Simulation summary

| crystal | symmetry | theory | remark | result |
|---|---|---|---|---|
| monoclinic InMgCuTe₃ | Cm, No. 8 | r2SCAN and r2SCAN+rVV10 | signs depend on the cell's orientation | r23 (ionic) -0.66 pm/V; r42 (ionic) -0.66 pm/V; r11 (ionic) 0.04 pm/V; r21 (ionic) 0.23 pm/V; r62 (ionic) 0.24 pm/V; r31 (ionic) 0.85 pm/V |
| orthorhombic RbGeB₃O₇ | Pna2₁, No. 33 | r²SCAN | signs depend on the cell's orientation | r33 (ionic) 0.75 pm/V; r23 (ionic) -0.62 pm/V; r51 (ionic) -0.56 pm/V; r42 (ionic) -0.23 pm/V; r13 (ionic) -0.32 pm/V |
| triclinic AlBaSi₅O₂N₇ | P1, No. 1 | r²SCAN | signs depend on the cell's orientation | r22 (ionic) 2.94 pm/V; r33 (ionic) -2.04 pm/V; r12 (ionic) -1.21 pm/V; r11 (ionic) 1.91 pm/V; r13 (ionic) 1.14 pm/V; r61 (ionic) -0.70 pm/V |
| monoclinic HgMg₂Se₃ | Cc, No. 9 | r2SCAN and r2SCAN+rVV10 | signs depend on the cell's orientation | r33 (ionic) 4.52 pm/V; r21 (ionic) 2.32 pm/V; r62 (ionic) 1.53 pm/V; r23 (ionic) -1.92 pm/V; r11 (ionic) -1.08 pm/V; r51 (ionic) -1.51 pm/V |
| rhombohedral LaCaAsS | R3m, No. 160 | r2SCAN and r2SCAN+rVV10 | signs depend on the cell's orientation | r33 (ionic) -2.05 pm/V; r13 (ionic) -2.75 pm/V; r22 (ionic) 0.47 pm/V; r51 (ionic) -0.92 pm/V |
| MgZrO3 | R3c | r²SCAN | signs depend on the cell's orientation | r33 (ionic) 7.20 pm/V; r22 (ionic) -1.27 pm/V; r51 (ionic) 1.63 pm/V; r13 (ionic) -0.39 pm/V |
| InAl3Sb4 | P-43m | r2SCAN and r2SCAN+rVV10 | signs depend on the cell's orientation | r41 (ionic) 0.55 pm/V |
| MgTiIrAl | F-43m | r²SCAN | signs depend on the cell's orientation | r41 (ionic) 0.03 pm/V |
| hexagonal RbSrCO₃F | P6̄m2, No. 187 | r²SCAN | signs depend on the cell's orientation | r22 (ionic) -1.89 pm/V |
| sulvanite-type VCu₃Te₄ | - | r2SCAN and r2SCAN+rVV10 | signs depend on the cell's orientation | r41 (ionic) -0.57 pm/V |